Simulation summary

CuMnAs (space group Pmm2) by DFT-PBEsol (remark: another spin order may be lower) -> net moment per formula unit 2.85 μB
SbCrO3 (space group R3c) by DFT (LDA) -> total magnetic moment per formula unit 0.00 μB
TaMnTe$_{4}$ (space group P2/m) by N12 -> total moment μ$_{tot}$ 3.32 μB per formula unit
MgZr$_{2}$N$_{3}$ (space group Immm) by DFT-r2SCAN -> magnetic moment 0.00 μB per formula unit
Rb$_{2}$Mn$_{2}$OSe$_{2}$ (space group I4/mmm) by DFT-r2SCAN -> magnetic moment 0.00 μB per formula unit
Sb$_{2}$O(SO$_{4}$)$_{2}$ (space group P4$_{1}$2$_{1}$2) by DFT-r2SCAN -> magnetic moment per formula unit 0.00 μB
K2P2S6 (space group Immm) by DFT-r2SCAN -> magnetic moment per formula unit 0.00 μB
Mn$_{5}$FeGa$_{2}$ (space group P-4m2) by r2SCAN+rVV10 -> magnetic moment per formula unit 2.91 μB
Rb2Pb2O3 (space group P42/nnm) by r2SCAN+rVV10 -> total spin moment 0.00 μB per formula unit
double perovskite La$_{2}$MgGeO$_{6}$ by DFT-r2SCAN -> net magnetic moment 0.00 μB per formula unit
Ta$_{2}$Mn$_{3}$Al (space group P4/mmm) by optB86b-vdW (remark: another spin order may be lower) -> total moment μ$_{tot}$ 1.63 μB per formula unit
AgAlSn$_{2}$P$_{4}$ (space group I-4) by r2SCAN+rVV10 -> total magnetic moment 0.00 μB/formula unit
Tl$_{3}$GaS$_{3}$ (space group C2/c) by optB86b-vdW -> net moment per formula unit 0.00 μB
ZrWFe (space group Cmcm) by DFT-PBE -> magnetic moment 0.00 μB per formula unit
Sr$_{2}$PtRuO$_{6}$ (space group C2/m) by DFT-r2SCAN -> magnetic moment per formula unit 2.0 μB
Y$_{6}$GeV$_{5}$O$_{24}$ (space group I-4m2) by r2SCAN+U (remark: the magnetic order is undecided) -> total moment μ$_{tot}$ 1.00 μB per formula unit
Sr$_{3}$EuO$_{4}$ (space group Cmmm) by DFT-r2SCAN -> magnetic moment 7.00 μB/formula unit
Ti$_{2}$VIr$_{2}$CoAl$_{2}$ (space group I222) by DFT-PBEsol (remark: another spin order may be lower) -> total spin moment 3.08 μB per formula unit
Sr$_{3}$Nb$_{2}$O$_{7}$ (space group Cmcm) by DFT-r2SCAN -> total spin moment 0.00 μB per formula unit
Ti5Si4 (space group P41212) by DFT-r2SCAN -> magnetic moment per formula unit 0.00 μB
Lu$_{2}$MnPt$_{2}$ (space group P4/mbm) by DFT-r2SCAN -> magnetic moment per formula unit 0.00 μB
Mn$_{4}$Nb$_{2}$O$_{9}$ (space group P-3c1) by r2SCAN+U -> magnetic moment per formula unit 0.00 μB
Cr$_{4}$CH$_{3}$ (space group Pm-3m) by DFT-r2SCAN -> total spin moment per formula unit 0.3 μB
KW$_{3}$Te$_{3}$ (space group P6$_{3}$/m) by r2SCAN+rVV10 -> magnetic moment 0.00 μB per formula unit
Na$_{9}$PdO$_{5}$ (space group R3m) by DFT-r2SCAN (remark: the magnetic order is undecided) -> magnetic moment 1.00 μB per formula unit
MnNi$_{6}$Cu$_{5}$ (space group P2/m) by DFT-r2SCAN -> net magnetic moment 6.31 μB per formula unit
MnWP$_{2}$ (space group P6$_{3}$/mmc) by WC (remark: other calculations of this phase find no net moment) -> total spin moment 1.52 μB per formula unit
MnNi$_{4}$Zn$_{3}$ (space group P4/mmm) by DFT-r2SCAN -> net magnetic moment 4.75 μB/formula unit
Rb$_{2}$AgPa$_{2}$Se$_{6}$ (space group C2/m) by r2SCAN+rVV10 -> total magnetization per formula unit 1.00 μB
C6O3N6 (space group P21) by r2SCAN+rVV10 -> net moment 0.00 μB/formula unit
AuBe5-type ZrNi$_{5}$ by PW91 (remark: doubtful) -> total magnetization per formula unit 0.53 μB
ScVAsPO8 (space group Cm) by DFT-HSE06 (remark: another spin order may be lower) -> magnetic moment 2.00 μB per formula unit